Computed values

NaLiRaSnSe₄ (I4̄, no. 82) (ε_[001] = +1.2%, uniaxial) was studied in r²SCAN, where its wavenumber of the lowest-lying optical phonon at the Brillouin zone centre (negative if imaginary) equals 56.06 cm⁻¹, its direction-averaged optical dielectric constant equals 4.944, its n_avg (long-wavelength limit, mean over directions) equals 2.224 and its Δn (ne − no) equals -0.006.

Within r²SCAN, Li₂Fe₂Os₂O₉ (P3̄c1, no. 165) is found to have a crystal density of 7.12 g/cm^3 and an E_coh per atom of 5.06 eV per atom.

Within r²SCAN+rVV10, NaScTe₂ (R3̄m, no. 166) is found to have a formation energy of -1.41 eV per atom.

Within r²SCAN, Fe₂AlB₂(061) surface (Cmmm, no. 65) is found to have a work function of 4.58 eV.

Within Boltzmann equation in r²SCAN+rVV10, with Hg's mass set to 112.4, ordered Hg₀.₅Cd₀.₅Te (R3m, no. 160) (temperature: 300, mass of: Hg, mass: 112.4) is found to have an average lattice thermal conductivity at room temperature (BTE, r2SCAN) with the atomic mass of one element changed of 1.37 W m⁻¹ K⁻¹, a largest eigenvalue of κ_lat (r2SCAN, phonon BTE, T = 300 K, one element's mass altered) of 1.39 W m⁻¹ K⁻¹, a r2SCAN BTE phonon thermal conductivity κph in the direction of poorest heat conduction at room temperature, with one element assigned a different mass of 1.36 W m⁻¹ K⁻¹, a ratio of maximum to minimum directional lattice thermal conductivity at room temperature from the Boltzmann transport equation with r2SCAN and an altered atomic mass for one element of 1.02, a mean phonon thermal conductivity of the isotopically pure crystal at room temperature from the Boltzmann transport equation in r2SCAN, with the mass of one element altered of 1.38 W m⁻¹ K⁻¹ and a mean phonon Γ/ω at room temperature (r2SCAN BTE, atomic mass of one species altered) of 6.60 %.

A neutral Zr vacancy (V_Zr) (17-fold site) in Zr₅BSn₃ (P6₃/mcm, no. 193) (36-atom host supercell, chemical potentials taken from the elemental phases) was studied in HSE06 (remark: doubtful: it includes the strain energy of another functional's geometry), where its E_form equals 4.86 eV.

BaAlSi₅O₂N₇ (P1, no. 1) was studied in r²SCAN, where its pressure coefficient of the band gap dE_g/dP equals 44.7 meV/GPa, its calculated band-gap deformation potential dE_g/d ln V equals -7.20 eV and its modulus of hydrostatic compression equals 161 GPa.

ordered Y₂Mg₀.₅Zn₂.₅ (P4/mmm, no. 123) was studied in r²SCAN, where its unscreened Drude plasma frequency ħω_p equals 3.54 eV, its lowest bare plasma energy over all polarisations equals 3.04 eV, its first (lowest) plasmon energy equals 12.87 eV, its LSPR quality factor −ε′/ε″ (λ = 633 nm) equals 0.26, its solar absorptance αs (opaque) equals 40 % and its light transmittance τv of a 10 nm layer equals 27 %.

Within PBEsol, Bi substituting for Sn (site 2 of 2) in CaLaRu2Sn2 (P4mm) (1 in 8) is found to have a ΔE_sub of 0.31 eV.

Within r²SCAN, Ca₇SnN₆(010) surface (Ibam, no. 72) is found to have a specific surface energy of 1.16 J m-2.

Ga vacancy in ScGa7N8 (Cm) (site 4b at 0.34 0.25 0.17, in the growth that favours it most) was studied in r²SCAN with HSE06 band edges (remark: further charges may be stable), where its formation energy at the VBM for charge state -3 equals 13.12 eV.

Within r²SCAN+SOC, electrons in CaZn2N2 (P-3m1) is found to have an absolute Seebeck coefficient S(T = 300 K) at doping level N = 1e+18 cm⁻³ of -260 μV K⁻¹, an absolute Seebeck coefficient S(T = 300 K) at doping level N = 1e+19 cm⁻³ of -99 μV K⁻¹ and an absolute Seebeck coefficient S(T = 300 K) at doping level N = 1e+20 cm⁻³ of -28 μV K⁻¹.

Within r²SCAN, Sc₄PTe₂Se (P2/m, no. 10) is found to have an incompressibility of 79 GPa.

Within r²SCAN+SOC, Zr₄FeIr (I422, no. 97) is found to have a magneto-crystalline anisotropy energy density K_MCA of 1.69 MJ/m³ and an E_MCA of 1.3 meV per magnetic atom.

C₁₄H₈Mn₂N₁₂W (P1̄, no. 2) was studied in r²SCAN+rVV10, where its 3d-projected electron count per Mn site in the occupied bands equals 5.2, its band center ε_3d − E_VBM of occupied Mn states equals -2.24 eV, its 5d-projected electron count per W site in the occupied bands equals 4.7, its band center ε_5d − E_VBM of occupied W states equals -4.56 eV, its 2p-projected electron count per C site in the occupied bands equals 2.6 and its band center ε_2p − E_VBM of occupied C states equals -5.24 eV.

Cs₆TiS₄ (P6₃mc, no. 186) was studied in r²SCAN+rVV10, where its distance to the convex hull equals 32 meV/atom, its E_coh per atom equals 3.32 eV per atom and its crystal density equals 3.88 g/cm^3.